Calculated properties

crystal, space group, case, theory, result
tetragonal Zn4CdSe5, I-4m2, "interstitial Se (Se_i) diffusion, path: the easiest", HSE06 on a learned potential's paths, migration barrier 0.34 eV
BeNiPdO4, Imma, -, hybrid DFT (HSE06), computed smallest direct gap 1.52 eV
rhombohedral strontium stannate, R-3c, hole carriers, HSE06 + spin-orbit coupling, maximum power factor per unit relaxation time (PF/τ) at 300 K 23 ×10¹⁰ W/(m K² s); maximum power factor per unit relaxation time (PF/τ) at 600 K 48 ×10¹⁰ W/(m K² s); maximum power factor per unit relaxation time (PF/τ) at 900 K 59 ×10¹⁰ W/(m K² s)
orthorhombic Pu2LiCsSe4, Cmcm, -, r2SCAN+rVV10, E_above_hull 0.0 meV atom⁻¹; cohesive energy 4.37 eV atom⁻¹; volumetric mass density 6.77 g/cm^3; E_form (SOC) -1.764 eV atom⁻¹
Ba6Se5S, C2/m, -, r2SCAN+rVV10, dNN(Ba–S) 3.24 Å; dNN(Ba–Se) 3.28 Å
orthorhombic Cr2Se2ClI, Pmm2, ε_biax = +1% in the (001) plane, DFT (r2SCAN), maximum spin magnetic moment on a single atom 3.166 μ_B
orthorhombic Al4P2AsSb, Amm2, -, N12, aggregate compressional wave velocity VP 6.250 km s⁻¹; S-wave velocity of the polycrystalline material 3.554 km s⁻¹; ΘD (elastic) 417.5 K
FrRbSe2, P-62m, -, r2SCAN+rVV10, cell volume per atom 42.6 Å^3/atom
tetragonal ReNa2F6, P4_2/mnm, -, DFT (r2SCAN), effective density of states in the valence band at 300 K 9.7e+20 cm^-3; ΔE to next VB (same spin) 0.00 eV
tetragonal Cd2SeS, P-4m2, native Se interstitial (Se_i), r2SCAN+rVV10 with HSE06 band edges, photoluminescence linewidth at 300 K for recombination of a conduction-band electron with the defect in charge state +1 0.35 eV
hexagonal Sc5Ge3, P6_3/mcm, "(10-11) slab, terminated by half a plane of Sc over Ge, Sc, ScGe, Sc, Ge, 2 Sc and Ge", DFT (r2SCAN), outward relaxation of surface Sc atoms relative to the slab center -0.30 Å
B2 AlIr, Pm-3m, "Al_Ir + Ir_Al antisite pair, charge: 0", DFT (r2SCAN), close anti-site pair energy 4.10 eV